Calculated properties

Formula  Symmetry  Theory  Result
Na3SeO4F  I4/mcm  SevenNet-0 (machine-learned potential)  G_VRH 14.40 GPa; Young's modulus E in the Hill approximation 37.40 GPa; elastic stiffness c11 50.34 GPa; elastic stiffness c12 16.60 GPa; elastic stiffness c13 23.26 GPa; elastic stiffness c33 52.14 GPa
Sr2ZrTiN4  P4mm  DFT-PBEsol  G_VRH 50.10 GPa; Young's modulus E in the Hill approximation 132.3 GPa; elastic stiffness c11 173.0 GPa; elastic stiffness c12 137.7 GPa; elastic stiffness c13 78.42 GPa
HfMoWC2  R3m  SevenNet-0 (machine-learned potential)  G_VRH 57.65 GPa; Young's modulus E in the Hill approximation 160.0 GPa; elastic stiffness c11 292.7 GPa; elastic stiffness c12 168.4 GPa; elastic stiffness c13 221.8 GPa; elastic stiffness c33 380.6 GPa
CoNi2Zn  P4mm  MACE-MPA-0 (machine-learned potential)  G_VRH 75.05 GPa; Young's modulus E in the Hill approximation 196.9 GPa; elastic stiffness c11 292.7 GPa; elastic stiffness c12 76.70 GPa; elastic stiffness c13 152.9 GPa; elastic stiffness c33 220.0 GPa